First-principles data

Q: What does r2SCAN give for FeAs2O6 in P-31m, no. 162?
A: The net magnetic moment μ is 0.00 μ_B/atom.

Task: estimate the r2SCAN result for Ca2AuP in Fm-3m, no. 225.
Answer: E_f -1.03 eV per atom